Computed values

crystal, symmetry, theory, result
Sb3Se4, R-3m, r²SCAN+rVV10, calculated Eg (1L) 0.00 eV
InICl2, C2/m, DFT-HSE06, calculated Eg (1L) 3.95 eV
GaSeBr, Pmn21, r²SCAN+rVV10, calculated Eg (1L) 2.88 eV
RbH2SeI, Pmma, r²SCAN+rVV10, calculated Eg (1L) 4.19 eV; calculated monolayer band gap with spin-orbit coupling 3.94 eV
Li2UCl6, P-31c, DFT-HSE06, calculated Eg (1L) 3.23 eV
YPS4, P-1, DFT-HSE06, calculated Eg (1L) 3.32 eV